First-principles data

sodium copper telluride NaCuTe2 [P4/nmm, tetragonal] by r²SCAN+rVV10 => unit cell volume 200.9 Å³, number of atoms in the cell 8, volume per atom 25.11 Å³
Pd-Zn compound Pd2Zn5 [P4/mbm, tetragonal] by DFT (r2SCAN) => unit cell volume (Z = 2) 208.9 Å³
Ca2MoInN [P4/mmm] by mBEEF (remark: doubtful: the cell isn't fully relaxed) => unit cell volume (5 atoms) 103.9 Å³, volume per atom 20.77 Å³
hexagonal Ce3Al by PBE0 => unit cell volume (8 atoms) 241.9 Å³
lead tin mercury selenide PbSnHgSe3 [Imm2, orthorhombic] by DFT (r2SCAN) => unit cell volume 321.8 Å³, number of atoms in the cell 12
As1 In2 P1 [R3m, rhombohedral] by GFN1-xTB (tight binding) => unit cell volume (hexagonal axes) 654.6 Å³, number of formula units Z 6
Fe2AsI [P-6m2] by DFT-PBEsol => unit cell volume (Z = 1) 71.59 Å³
vanadium molybdenum nitride VMoN2 [P-3m1, trigonal] by CHGNet 0.3.0 (machine-learned potential) => unit cell volume (Z = 1) 37.58 Å³, volume per atom 9.394 Å³
cobalt aluminum silicide Co4Al3Si [P4/mmm, tetragonal] by DFT (r2SCAN) => unit cell volume (8 atoms) 88.54 Å³
rubidium magnesium antimonide RbMgSb [P4/nmm, tetragonal] by DFT-PBEsol => unit cell volume 199.7 Å³, number of formula units Z 2
Hf3 N1 Sb1 [Cmcm, orthorhombic] by DFT (r2SCAN) => unit cell volume (Z = 4) 348.8 Å³
InGaSbN [P4/nmm] by hybrid DFT (HSE06) => unit cell volume (8 atoms) 164.1 Å³, volume per atom 20.51 Å³
La2 Si2 Te1 [R-3m, rhombohedral] by DFT (LDA) => unit cell volume (hexagonal axes, 15 atoms) 378.0 Å³, volume per atom 25.20 Å³
SrBiMnFeO6 [R3] by hybrid DFT (HSE06) => unit cell volume (hexagonal axes, Z = 3) 347.1 Å³
P1 Sb2 Y3 [I4/mmm, tetragonal] by MACE-MPA-0 (machine-learned potential) => unit cell volume (Z = 2) 331.4 Å³
HgSn2ZnTe4 [C2/m] by PET-MAD-S 1.6 (machine-learned potential) => unit cell volume (16 atoms) 462.5 Å³